Computed values

Calculations on Zn2SSe [P-4m2] with LDA (VWN) (remark: doubtful: it includes the strain energy of another functional's geometry) yield an energy relative to the Cm phase of -4.49 meV/atom.